Calculated properties

Crystal  Space group  Theory  ε1 at 633 nm  Imaginary part of the dielectric constant at a wavelength of 633 nm
Sr2Ca2Ga3  C2/m, monoclinic  DFT (r2SCAN)  -7.0  14
Ca3Ag2Ga4  C2/m, monoclinic  DFT (r2SCAN)  -11  26
Ca4Au  Fdd2, orthorhombic  DFT (r2SCAN)  -9.7  5.1
Sc2PtAuGa4  Amm2, orthorhombic  DFT (r2SCAN)  3.9  25
Zr6CoNi  Amm2, orthorhombic  DFT (r2SCAN)  -2.7  26
RhIr2Ga4  I4/mmm, tetragonal  DFT (r2SCAN)  1.9  18
Hf3Rh2Pd2  C2/m  DFT (r2SCAN)  6.3  18
CrMnFeSb  F-43m  DFT (r2SCAN)  10  19
Y4MgZnAl2  R-3m, rhombohedral  DFT (r2SCAN)  1.9  26
Co8Au  I4/mmm, tetragonal  DFT (r2SCAN)  -12  22
MgPt2Zn  I4/mmm  DFT (r2SCAN)  -6.9  16
Ag2Au5Ge2  P-1  DFT (r2SCAN)  -15  23
Eu2O2S  P-3m1, trigonal  DFT (r2SCAN)  3.4  1.9
V2FeRh  P4/mmm, tetragonal  DFT (r2SCAN)  -4.7  25
Sc6AgAu5  Cmmm  DFT (r2SCAN)  -3.2  6.1
SrNiGaGe2  I-4m2, tetragonal  DFT (r2SCAN)  -1.4  22
Sc2CoAuGa4  Amm2, orthorhombic  DFT (r2SCAN)  2.2  23
Ca2NiRh3Ga4  P-4m2  DFT (r2SCAN)  -10  16
TiPt6Zn  P4/mmm, tetragonal  DFT (r2SCAN)  11  34
ZrCoAl  Pnma, orthorhombic  DFT (r2SCAN)  -1.1  27
BaAu2In2  I4/mmm, tetragonal  DFT (r2SCAN)  -10  16
Zr3AuN  Pm-3m, cubic  DFT (r2SCAN)  6.5  22
Sr3Ca2Au  Immm, orthorhombic  DFT (r2SCAN)  -7.9  4.6
BaAuIn2Sn  I4mm, tetragonal  DFT (r2SCAN)  -4.5  27